Calculated properties

| Formula | Space group | Method | Result |
|---|---|---|---|
| YTiCu3Pd3 | Pm | HSE06 | conventional cell volume 123.3 Å³; number of atoms in the cell 8 |
| Sc3Rh5B2 | P4/mbm | PBE | volume of the unit cell 280.4 Å³; number of formula units Z 2 |
| CuPt-ordered Ga2PAs | R3m | PET-MAD-S 1.6 (machine-learned potential) | unit cell volume (hexagonal axes, 12 atoms) 257.9 Å³ |
| C2O2S3 | P2_1 | r2SCAN+D4 | cell volume V (14 atoms) 255.4 Å³ |
| BaRh2Si9 | C2/c | r²SCAN | unit cell volume (Z = 4) 832.3 Å³; volume per atom 17.34 Å³ |
| Ti3Nb2Pd | P4/mmm | r²SCAN | unit cell volume (6 atoms) 100.3 Å³ |
| Na2LiZnBr5 | Cmc2_1 | r2SCAN+rVV10 | unit cell volume 909.0 Å³; number of atoms in the cell 36; volume per atom 25.25 Å³ |
| GaNbWS5 | P3 | r2SCAN+rVV10 | unit cell volume 1564 Å³; number of formula units Z 10; volume per atom 19.55 Å³ |